Calculated properties

| Compound | Space group | Theory | Remark | ΔE_mix vs. R-3m Te2As2S and R-3m Te2P2S [meV atom⁻¹] |
|---|---|---|---|---|
| Te2AsPS | C2/m | PET-OMAD-S+D3(BJ) (machine-learned potential) | doubtful: the cell and its end members may not have kept one structure | 14.10 |